Compound	Symmetry	Case	Method	Remark	Result
TaSiP	P4/nmm	-	DFT-r2SCAN	-	density of states within about 0.2 eV of the Fermi energy 0.217 states/eV per atom; Drude plasma energy ħω_p averaged over directions 2.613 eV; intraband plasma frequency ωp (E ∥ ab) 2.617 eV; intraband plasma frequency ωp (E ∥ c) 2.604 eV; direction-averaged ρλ 34.17 10⁻¹⁶ Ω m²; bulk resistivity × MFP, basal plane 32.45 10⁻¹⁶ Ω m²
Cs1 Ge2 K1 Pd1	P-6m2, No. 187	-	DFT-r2SCAN	-	frequency of the lowest Γ-point optical mode (negative values denote imaginary frequencies) 22.83 1/cm
bilayer with InOBr on top of ZrSeS	-	-	r2SCAN+rVV10 with HSE06 band edges	this method failed a lab check: barrier for holes	band offset VBM(bottom layer) − VBM(top layer) 1.69 eV
(010)-oriented Co1 Fe7 surface	C2/m, No. 12	terminated by Co1 Fe7 over Co1 Fe7	DFT-r2SCAN	-	E_surf 2.58 J/m^2
Cd5 Mg5 Y2	Pmma, No. 51	periodic 2/2 multilayer	vdW-DF2	-	density of states within about 0.4 eV of the Fermi energy 0.541 states/eV per atom
Ge1 Si2 Sn1	Cc, No. 9	+2% uniaxial deformation along [001], cell otherwise fixed	DFT-r2SCAN	-	frequency of the lowest Γ-point optical mode (negative values denote imaginary frequencies) 81.06 1/cm
Al2 La1 Mg9	I4₁/amd, No. 141	-	DFT-r2SCAN	-	Drude plasma frequency 2.84 eV; root-mean-square Fermi velocity 3.72 ×10⁵ m/s; interconnect figure of merit ρλ 24.4 ×10⁻¹⁶ Ω m²; smallest intraband plasma frequency 2.71 eV; ħω_p (max) 3.09 eV; figure of merit ρλ along the optimal transport axis 21.2 ×10⁻¹⁶ Ω m²
Ti2HgBr4	C2/m	(010) surface, 6.9 Å film	MS0	-	calculated direct gap Eg,dir 0.614 eV
(110)-oriented Mg1 O5 Se2 surface	Pbcn, No. 60	terminated by O over Mg, from the bulk band edges	DFT-r2SCAN	-	surface ionization energy 6.54 eV
Tl2PbIn2Br6	C2/m	-	r2SCAN+rVV10	-	energy above the convex hull 63 meV per atom; crystal binding energy relative to isolated atoms 2.85 eV atom⁻¹; D_calc 5.41 g/cc; spin-orbit-corrected formation energy per atom -0.791 eV atom⁻¹
F6 Pd1 Ti1	R-3, No. 148	-	DFT-r2SCAN	-	r2SCAN BTE mean free path Λ50 at 50% thermal conductivity accumulation at 300 K 22.5 nm; four-phonon scattering rate of heat-carrying phonons normalized to their total rate at 300 K (Boltzmann equation, r2SCAN functional) 18.0 %
Eu1 Sn1 Yb1	P6₃/mmc, No. 194	-	DFT-r2SCAN	-	formation energy -0.74 eV atom⁻¹
HfRuTe4	Pnma	(301) surface	r2SCAN+rVV10	-	E_surf 0.68 J/m^2
Hf1 Sc1 Sn1	P4/nmm, No. 129	-	DFT-r2SCAN	-	B0 88 GPa
SrMgSn3	I-4m2	-	DFT-r2SCAN	-	interband part of Im ε(ω) at a photon energy of 3 eV 20; interband part of Im ε(ω) at a photon energy of 5 eV 4.4
Ba2 In1 Ir2 Sn3	Cm, No. 8	-	DFT-r2SCAN	-	CIELAB lightness L* 71; a* value 4; b* coordinate in CIELAB colour space 3; chroma in the CIE L*a*b* colour space 5